Calculations on Ag3Ni4Co (Cmmm) with EAM (force field) yield a cell volume of 219.7 Å³, a number of formula units Z of 2 and a volume per atom of 13.73 Å³.
With r²SCAN, we obtain for GeSiO4 (F-43m) a unit cell volume of 448.8 Å³ and a number of formula units Z of 4.
With PBE+D3, we obtain for WNiO4 (P2/c) a unit cell volume of 127.6 Å³, a number of formula units Z of 2 and a volume per atom of 10.63 Å³.
Calculations on GaRu3Ti2 (P4/mmm) with revTPSS yield a unit-cell volume of 83.52 Å³, a number of formula units Z of 1 and a volume per atom of 13.92 Å³.
With r²SCAN, we obtain for AuSb (P63/mmc) a cell volume V (Z = 2) of 94.84 Å³.
Calculations on La3YSb3 (C2) with r2SCAN+rVV10 yield a unit cell volume (28 atoms) of 870.0 Å³.
Calculations on Er3O4Br (Cmcm) with GGA-PBE yield a volume of the unit cell of 544.6 Å³ and a number of formula units Z of 4.
With PBE+D3(BJ), we obtain for AgPO2 (P4mm) a unit-cell volume of 48.73 Å³, a number of formula units Z of 1 and a volume per atom of 12.18 Å³.
With GGA-PBE, we obtain for BiSbO4 (Cmmm) a conventional cell volume (12 atoms) of 177.6 Å³.
Calculations on Re4Si7 (Cm) with GGA-PBE yield a unit cell volume of 612.0 Å³ and a number of atoms in the cell of 44.
With GGA-PBEsol, we obtain for CdPb3Te4 (C2/m) a cell volume (16 atoms) of 506.7 Å³.
With PET-OMat-S (machine-learned potential), we obtain for InAu2 (Amm2) a cell volume (12 atoms) of 242.8 Å³.
With GGA-PBE, we obtain for VGaCa2O6 (P2_1/c) a unit cell volume of 223.6 Å³ and a number of atoms in the cell of 20.
Calculations on cubic Si3N4 with HSE yield a cell volume (56 atoms) of 458.6 Å³.
Calculations on CeCs2I5Br (Cm) with r²SCAN yield a unit cell volume (Z = 2) of 839.7 Å³ and a volume per atom of 46.65 Å³.
Calculations on IrScY (Pnma) with r²SCAN yield a unit cell volume of 263.6 Å³ and a number of atoms in the cell of 12.